r2SCAN+U predicts that MoSnMnO₆ (space group P4₂nm, #102) has a valence-band hole effective mass within the ab plane of 7.2 mₑ and a c-axis hole mass mh,c of 8.0 mₑ.
HSE06 gives ZrSc₂Te₄ (space group C2/m, #12) a theoretical E_gap with SO coupling of 0.00 eV.
r2SCAN+rVV10 predicts that C13H15ClN2O (space group P21) has a convex hull distance ΔE_hull of 192 meV atom⁻¹, a cohesive energy of 4.80 eV per atom and a theoretical density of 1.46 g/cm^3.
r2SCAN gives MoNa₂O₂F₄ (space group P2₁/c, #14) a G-modulus of 13.8 GPa, an E-modulus of 35.5 GPa, a Poisson's ratio of 0.28, a theoretical density of 3.27 g/cm^3, a K of 26.3 GPa and an A^U of 2.2.